According to PBEsol+DMFT, trigonal Ba3RuSb2O6 (P-3m1) has a Sommerfeld coefficient γ of 6.80 mJ/(mol K²).
At the r2SCAN level, orthorhombic ordered Ba0.5Sr0.5Si2 (Pnma) shows a lattice vibrational entropy at 50 K of 14.7 J/(mol K), a lattice vibrational entropy at 100 K of 39.6 J/(mol K), a lattice vibrational entropy at 200 K of 77.1 J/(mol K), a lattice vibrational entropy at 298 K of 102.9 J/(mol K), a lattice vibrational entropy at 600 K of 152.4 J/(mol K) and a lattice vibrational entropy at 1000 K of 190.2 J/(mol K).
According to r2SCAN, YScMg2 (P4/mmm) has a distance to the convex hull of 26 meV per atom, an E_coh of 2.95 eV per atom, a total DOS at the Fermi energy of 0.96 per eV per atom, a γ_bare of 9.04 mJ/(mol K²) and a theoretical density of 2.96 g/cm^3.
At the r²SCAN+U+rVV10 level, Rb2NiBr6 (Fm-3m) shows a distance to the convex hull of 101 meV per atom, a total DOS at the Fermi energy of 0.51 per eV per atom, a γ_bare of 10.80 mJ/(mol K²) and a theoretical density of 4.50 g/cm^3.